{"formula": "cubic Ba2CePtO6", "sg": "Fm-3m, #225", "xc": "r2SCAN meta-GGA", "unit cell volume (Z = 4) [Å³]": 600.4, "volume per atom [Å³]": 15.01}
{"formula": "tetragonal vanadium diarsenide", "sg": "I4/mmm, #139", "xc": "r2SCAN+D3(BJ)", "unit cell volume (Z = 2) [Å³]": 89.23}
{"formula": "rhombohedral TlAgMnSnCl6", "sg": "R3, #146", "xc": "r2SCAN meta-GGA", "unit cell volume (hexagonal axes) [Å³]": 801.8, "number of atoms in the cell": 30, "volume per atom [Å³]": 26.73}
{"formula": "rhombohedral Mg6HgS6Se", "sg": "R3m, #160", "xc": "PET-OMat-S (machine-learned potential)", "unit cell volume (hexagonal axes, 42 atoms) [Å³]": 1014}